First-principles data

hexagonal ScYO3 [P6_3cm], nitrogen dopant on an oxygen site, site 4b at 1/3 2/3 0.25 by r2SCAN with HSE06 band edges → N_unpaired (q = +3) 0.00, N_unpaired (q = +2) 1, N_unpaired (q = +1) 0.00, N_unpaired (q = 0) 1, N_unpaired (q = -1) 0.00
triclinic RbZn2HP2O8 [P-1], carbon dopant on an oxygen site, site 2i at 0.43 0.7 0.55 by r2SCAN with HSE06 band edges → N_unpaired (q = +2) 0.00, N_unpaired (q = +1) 1, N_unpaired (q = 0) 0.00, N_unpaired (q = -1) 1, N_unpaired (q = -2) 0.00
orthorhombic UO2Cl2 [Pnma], sulfur dopant on a chlorine site by r2SCAN with HSE06 band edges → N_unpaired (q = +3) 0.00, N_unpaired (q = +1) 0.00, N_unpaired (q = 0) 1, N_unpaired (q = -1) 0.00
Pt2Bi2O7 pyrochlore, vacancy on the oxygen sublattice, site 8a at 0.12 0.12 0.12 by r2SCAN with HSE06 band edges (remark: further charges may be stable) → N_unpaired (q = +2) 0.00, N_unpaired (q = +1) 1
triclinic C20H10BF2N3S4 [P-1], oxygen dopant on a fluorine site, site 2i at 0.4 0.78 0.13 by r2SCAN+rVV10 with HSE06 band edges → N_unpaired (q = 0) 1, N_unpaired (q = -1) 0.00
tetragonal TiMg3SrN4 [I4_1/a], antisite titanium on the magnesium sublattice, site 16f at 0.02 0.41 0.06 by r2SCAN with HSE06 band edges (remark: further charges may be stable) → N_unpaired (q = +2) 0.00, N_unpaired (q = +1) 1
orthorhombic Ba2AsSe3Br [Pnma], oxygen dopant on a bromine site by r2SCAN+rVV10 with HSE06 band edges (remark: further charges may be stable) → N_unpaired (q = 0) 1, N_unpaired (q = -1) 0.00
zincblende Ge0.5Si0.5, sulfur dopant on a germanium site by r2SCAN with HSE06 band edges (remark: further charges may be stable) → N_unpaired (q = +2) 0.00, N_unpaired (q = +1) 1, N_unpaired (q = 0) 0.00
Ca4Nb2O9 [P21/c], N on O's site, site 4e at 0.48 0.21 0.22 by r2SCAN with HSE06 band edges (remark: further charges may be stable) → N_unpaired (q = +3) 0.00, N_unpaired (q = +2) 1, N_unpaired (q = +1) 0.00, N_unpaired (q = -1) 0.00
triclinic Ba3Nb2O18P4 [P-1], oxygen self-interstitial by r2SCAN with HSE06 band edges (remark: further charges may be stable) → N_unpaired (q = +3) 1, N_unpaired (q = +1) 1, N_unpaired (q = 0) 0.00, N_unpaired (q = -2) 0.00
NaVO2F2 [P21], F vacancy, site 2a at 0.36 0.5 0.24 by r2SCAN with HSE06 band edges (remark: further charges may be stable) → N_unpaired (q = +1) 0.00, N_unpaired (q = 0) 1
BaGaF5 [P212121], Zn on Ga's site by r2SCAN with HSE06 band edges (remark: further charges may be stable; Its formation energy is below zero at every Fermi level, so either the crystal takes up this defect in bulk, or a competing phase that would limit it isn't listed) → N_unpaired (q = 0) 1, N_unpaired (q = -1) 0.00